Within TM, the (11-20) surface of CaZn in R-3m (10.9 Å film) (remark: doubtful: it includes the strain energy of another functional's geometry) is found to have a surface energy of 0.9 J/m².